Calculated properties

Q: What does r2SCAN+U give for FeSeO$_4$F (C2/c, No. 15)?
A: The mean Bader basin volume (Fe) is 7.4 Å³, the mean Bader basin volume (Se) is 8.0 Å³, the mean Bader basin volume (O) is 15.1 Å³ and the mean Bader basin volume (F) is 14.2 Å³.

Task: estimate the r2SCAN+rVV10 result for TeAt$_2$ (P1, No. 1).
Answer: mean Bader basin volume (Te) 39.2 Å³ and mean Bader basin volume (At) 52.8 Å³